[HSE06 + spin-orbit coupling] In0.125Ga0.875As0.8125Sb0.1875/AlAs0.5625Sb0.4375 heterojunction, pseudomorphic on InP(001): CBM of AlAs0.5625Sb0.4375 relative to In0.125Ga0.875As0.8125Sb0.1875 = 0.617 eV, VBM of In0.125Ga0.875As0.8125Sb0.1875 relative to AlAs0.5625Sb0.4375 = 0.351 eV, computed bandgap of In0.125Ga0.875As0.8125Sb0.1875 = 0.585 eV, computed bandgap of AlAs0.5625Sb0.4375 = 1.553 eV
[DFT-r2SCAN] Sc-Ni-Zn compound Sc8NiZn2 in C2/m: bulk modulus B = 70 GPa
[r²SCAN+U] scandium(III) oxide (Sc2O3) in R-3c: net magnetic moment μ = 0.00 μB per atom
[DFT-r2SCAN] Yb-Pd-In compound Yb2Pd2In in P4/mbm: 5d-projected local density of states at the Fermi level per eV per ytterbium atom = 0.30, 4f-projected local density of states at the Fermi level per eV per ytterbium atom = 1.23, 4d-projected local density of states at the Fermi level per eV per palladium atom = 0.16, 5s-projected local density of states at the Fermi level per eV per indium atom = 0.035, 5p-projected local density of states at the Fermi level per eV per indium atom = 0.41
[DFT-r2SCAN] Mg7Sn in P-6m2: net magnetic moment μ = 0.00 μB per atom
[r²SCAN with HSE06 band edges] sodium palladium oxide Na2PdO2 in Immm, Vac_{Pd} center (remark: further charges may be stable): emission linewidth at 300 K for hole capture by the -2 charge state = 0.38 eV
[DFT-r2SCAN] AgBSe2 in C2/c: average electron effective mass = 0.43 m0
[DFT-r2SCAN] ruthenium silicide RuSi2 in Cmce: r2SCAN-BTE phonon thermal conductivity at 300 K, maximised over all directions = 21.38 W/mK